Simulation summary

Crystal; Symmetry; Case; Theory; Remark; Result
Ag2BeGeS4; I-4; Ge vacancy; r²SCAN with HSE06 band edges; further charges may be stable; "transition level above valence band (-2/-4) 2.41 eV; transition level below conduction band (-2/-4) 0.25 eV"
ZrSiO4; I41/amd; P on Si's site next to P on Si's site; HSE06; "some electrons of P_Si–P_Si(-4) may be the host's own; P_Si–P_Si(-4) may not be converged"; "transition level above valence band (-2/-4) 6.15 eV; transition level below conduction band (-2/-4) 0.30 eV"
Hf2(CN2)N2; P-3m1; N vacancy, site 2d at 1/3 2/3 0.61; r²SCAN with HSE06 band edges; further charges may be stable; "transition level above valence band (0/-1) 3.17 eV; transition level below conduction band (0/-1) 0.38 eV; transition level above valence band (-1/-2) 3.48 eV; transition level below conduction band (-1/-2) 0.07 eV; transition level above valence band (-2/-3) 3.50 eV; transition level below conduction band (-2/-3) 0.05 eV"
ZnAsF5; C2/c, no. 15; Zn_i; DD-RSH-CAM; "further charges may be stable; From another starting structure this defect rearranged the whole cell, so a lower form exists, its energies are upper limits, and its levels may be wrong"; "transition level above valence band (+2/0) 5.50 eV; transition level below conduction band (+2/0) 3.71 eV"